Computed values

| compound | symmetry | case | method | remark | result |
|---|---|---|---|---|---|
| GeH3Cl (germyl chloride) | Cmc21 | at 2 GPa | MGGAC | - | electron band mass 0.57 m_0 |
| Al5Co2Hf | I4/mmm | Au incorporated on the Co sublattice, 1 in 8 | MACE-MPA-0 (machine-learned potential) | - | substitution energy E_sub 0.78 eV |
| rock-salt GeS | Fm-3m | - | r²SCAN | - | CIELAB lightness 83; CIELAB a* 2; b* -7; C*_ab 7 |
| Ti3S5Se | R3 | - | rVV10 | - | density of electronic states g(E) within roughly 0.2 eV on either side of the Fermi level 0.172 states/eV per atom; G_H 26.02 GPa; polycrystalline Young's modulus (Hill) 64.36 GPa; elastic modulus C11 130.7 GPa; elastic modulus C12 29.20 GPa; elastic modulus C13 14.25 GPa |
| BaCaMg | I4mm | - | PET-OMAD-S (machine-learned potential) | - | lowest ω_opt(Γ) (< 0 if imaginary) 83.78 cm-1 |
| MgRbAsS3 | P21/m | - | r2SCAN+rVV10 | - | absolute value of the nuclear quadrupole coupling constant of arsenic 124 MHz; highest-frequency As NQR line 61.9 MHz; Mg-site V_zz 0.80 ×10²¹ V/m²; asymmetry parameter of the electric field gradient at Mg 0.33; absolute value of the nuclear quadrupole coupling constant of magnesium 3.85 MHz; highest-frequency Mg NQR line 1.13 MHz |
| a-Sc0.6Hf0.4O1.7/GaN gate stack | - | - | r²SCAN | a learned potential made the glass | dielectric layer mass density 5.95 g cm⁻³; ion-clamped dielectric constant of the insulator 4.08 |
| Ba3Ir2O7 | I4/mmm | (001) surface | r²SCAN | - | WF 1.90 eV |